compound & space group & functional & splitting of the top two valence bands [eV] \\
\hline
NaH$_2$PO$_4$·2H$_2$O & #19 & r2SCAN & 0.00 \\
cesium potassium lanthanum bromide (CsK$_2$LaBr$_6$) & #146 & r2SCAN+rVV10 & 0.00 \\